Computed values

When Ba4HfO6 in #167 is calculated with r2SCAN, the unit cell volume (hexagonal axes) is 1207 Å³ and the number of formula units Z is 6.
When LuScO2 in #166 is calculated with r2SCAN, the volume of the conventional unit cell (hexagonal axes) is 190.3 Å³ and the number of formula units Z is 3.
When MgHg2ZnS4 in #25 is calculated with MACE-MPA-0 (machine-learned potential), the unit cell volume is 194.3 Å³ and the number of formula units Z is 1.
When B1 scandium monosulfide is calculated with PBEsol, the unit cell volume (8 atoms) is 136.9 Å³ and the volume per atom is 17.11 Å³.